First-principles data

AsBa₂GaP (Pmmn), Ga_As[0] center, 30-atom cell, from the pure elements by DFT (LDA) (remark: doubtful: it includes the strain energy of another functional's geometry) → defect formation enthalpy ΔHf 2.03 eV
C₅FTi₆ (C2/m), V_C[0] center (site 3 of 3), 36-atom cell, from the pure elements by DFT-PBEsol → defect formation enthalpy ΔHf 1.61 eV
Al₃Hf₂Ti₂ (Cmmm), V_Hf[0] center, 28-atom cell, from the pure elements by DFT-PBEsol → defect formation enthalpy ΔHf 3.80 eV
AgAl₃Ga₄ (P1̄), V_Al[0] center (10-fold site), 32-atom cell, from the pure elements by DFT-PBEsol (remark: doubtful: the cells may differ in a second way, such as a distortion that only some of them made, so their differences needn't come from the stated change) → defect formation enthalpy ΔHf 0.25 eV
Mg2VO3 (Immm), neutral O vacancy, site 2d at 0.5 0 0.5, O-rich by r2SCAN+U → defect formation enthalpy ΔHf 6.68 eV
HfAgZn14 (Amm2), neutral Zn vacancy (next to 1 Ag, 1 Hf and 12 Zn), 32-atom cell, from the pure elements by DFT-r2SCAN → defect formation enthalpy ΔHf 0.69 eV
AlGa₃Sb₄ (Pm), V_Sb[0] center (site 4 of 4), 32-atom cell, from the pure elements by PET-MAD-S 1.6+D3(BJ) (machine-learned potential) → defect formation enthalpy ΔHf 3.63 eV
AlB₆O₁₈Sr₆Y (R3̄), V_O[0] center, site 18f at 0.03 0.87 0.15, O-rich by DFT-r2SCAN → defect formation enthalpy ΔHf 6.61 eV
LaNaS₄Sr₂ (P2/m), La_Sr[0] center (site 2 of 2), 32-atom cell, from the pure elements by DFT-r2SCAN → defect formation enthalpy ΔHf -0.06 eV
pseudo-hollandite Cr₅S₈Tl, V_Cr[0] center (site 2 of 3), 28-atom cell, from the pure elements by OFR2 (remark: not the ground state; doubtful: it includes the strain energy of another functional's geometry) → defect formation enthalpy ΔHf 3.22 eV
delafossite AgAlO₂ (R3̄m), V_Al[0] center, Al-rich by DFT-r2SCAN → defect formation enthalpy ΔHf 11.64 eV
ScPtGe (Pnma), neutral Pt interstitial, 24-atom cell, from the pure elements by DFT-r2SCAN → defect formation enthalpy ΔHf 1.60 eV
CdS₂SeZn₂ (R3m), V_Se[0] center, 24-atom cell, from the pure elements by PET-MAD-S 1.6 (machine-learned potential) → defect formation enthalpy ΔHf 1.84 eV
AlLa₂Ru₂ (Immm), V_Ru[0] center, 35-atom cell, from the pure elements by r2SCAN+rVV10 → defect formation enthalpy ΔHf 0.86 eV
InN₈Sc₃Y₄ (R3m), V_N[0] center (site 1 of 8), 48-atom cell, from the pure elements by MACE-MPA-0 (machine-learned potential) → defect formation enthalpy ΔHf 1.72 eV
CdHgO₂ (C2/m), V_O[0] center, O-rich by DFT-r2SCAN → defect formation enthalpy ΔHf 1.82 eV
Ti5Al2C3 (R-3m), neutral Al vacancy, Al-rich by DFT-r2SCAN → defect formation enthalpy ΔHf 2.90 eV
Pt₁₄RhW (P4/mmm), V_Pt[0] center (site 1 of 5), 32-atom cell, from the pure elements by DFT-PBEsol → defect formation enthalpy ΔHf 1.11 eV
CsCdVCl6 (P312), neutral Cl interstitial, 27-atom cell, from the pure elements by PET-OMat-S (machine-learned potential) → defect formation enthalpy ΔHf -0.37 eV
IrKS₂ (R3̄m), V_K[0] center, 28-atom cell, from the pure elements by DFT (LDA) (remark: doubtful: it includes the strain energy of another functional's geometry) → defect formation enthalpy ΔHf 2.30 eV
InPd₂Tm₂ (P4/mbm), V_Tm[0] center, Tm-rich by DFT-r2SCAN → defect formation enthalpy ΔHf 3.32 eV
I (P2/c), neutral I vacancy (site 1 of 2), 32-atom cell, from the pure elements by HSE06+D3(BJ) (remark: doubtful: it includes the strain energy of another functional's geometry) → defect formation enthalpy ΔHf 1.06 eV
AlC₂MoNb₂ (P3m1), Mo_Al[0] center (next to 6 Al, 3 Mo and 3 Nb), 48-atom cell, from the pure elements by SevenNet-0 (machine-learned potential) → defect formation enthalpy ΔHf 0.94 eV
NiSO4 (Cmcm), neutral Ni-on-S antisite, 36-atom cell, from the pure elements by DFT-PBEsol (remark: not the ground state) → defect formation enthalpy ΔHf 5.01 eV
BGaInP₃ (Imm2), Ga_P[0] center (next to 2 B), 30-atom cell, from the pure elements by PET-OMat-S (machine-learned potential) → defect formation enthalpy ΔHf 0.72 eV
InMg₇ (Fm3̄m), V_In[0] center, 64-atom cell, Mg-rich by MS-PBEl (remark: doubtful) → defect formation enthalpy ΔHf 0.94 eV
HgMg₂S₆Zn₃ (Cm), V_Zn[0] center (site 3 of 3), 36-atom cell, from the pure elements by DFT-PBEsol → defect formation enthalpy ΔHf 3.75 eV
Cd₃S₂Te (P6₃mc), V_S[0] center (site 2 of 2), 48-atom cell, from the pure elements by DFT-PBEsol → defect formation enthalpy ΔHf 2.71 eV
S₃SeY₄ (P6₃/mmc), V_Y[0] center, Y-rich by DFT-r2SCAN → defect formation enthalpy ΔHf 1.13 eV
Al₂Ga₂NP₃ (P1), V_Al[0] center (next to 2 N), 32-atom cell, from the pure elements by DFT-HSE06 (remark: doubtful: it includes the strain energy of another functional's geometry) → defect formation enthalpy ΔHf 5.11 eV
CoInSc₂ (P4/mmm), V_Co[0] center, Co-rich by DFT-r2SCAN → defect formation enthalpy ΔHf 1.32 eV
In5Al3As8 (Cm), neutral As vacancy (site 3 of 8), 32-atom cell, from the pure elements by PET-OMat-S (machine-learned potential) → defect formation enthalpy ΔHf 1.87 eV